Computed values

We ran PBEsol on O$_{6}$SiTi$_{2}$ [#5] and found that its cell volume (18 atoms) is 317.1 Å³. We ran r²SCAN+U on AuF$_{3}$Mn [#14] and found that its cell volume (Z = 16) is 1078 Å³. We ran r2SCAN on La7Pt4Au [Cm] and found that its cell volume is 725.0 Å³ and its number of formula units Z is 2. We ran PET-OMat-S (machine-learned potential) on Rh$_{3}$Sb [#221] and found that its cell volume is 61.91 Å³ and its number of atoms in the cell is 4. When La2SbTe [Cmme] is calculated with r2SCAN, the cell volume is 1113 Å³ and the number of atoms in the cell is 32. When Si$_{2}$Te$_{3}$ [#148] is calculated with rev-vdW-DF2, the cell volume (hexagonal axes) is 3869 Å³, the number of formula units Z is 24 and the volume per atom is 32.24 Å³. When Cs$_{2}$O$_{6}$RuSc [#225] is calculated with MS0, the cell volume (Z = 4) is 564.4 Å³ and the volume per atom is 14.11 Å³. We ran PBE on MoSe$_{6}$Te [#25] and found that its cell volume (8 atoms) is 284.3 Å³. When InPt$_{2}$Ti$_{2}$ [#127] is calculated with PET-MAD-S 1.6 (machine-learned potential), the cell volume (10 atoms) is 171.6 Å³. When As$_{2}$O$_{8}$SrZr [#12] is calculated with TM, the cell volume (24 atoms) is 352.3 Å³. When AlInGa4PAs5 [Pmm2] is calculated with PBEsol, the cell volume (12 atoms) is 277.3 Å³ and the volume per atom is 23.11 Å³. When Cs2NiCl5 [I4mm] is calculated with LDA, the cell volume (16 atoms) is 460.5 Å³. When Rh2FeSn [I4/mmm] is calculated with vdW-DF-cx, the cell volume is 117.6 Å³ and the number of formula units Z is 2. When 2H-SiC [P63mc] is calculated with LDA, the cell volume (Z = 2) is 40.83 Å³. We ran PBEsol on NaS$_{2}$Sc [#164] and found that its cell volume (Z = 1) is 79.74 Å³ and its volume per atom is 19.94 Å³. When AuS2Br [C2221] is calculated with rev-vdW-DF2, the cell volume is 419.2 Å³, the number of atoms in the cell is 16 and the volume per atom is 26.20 Å³.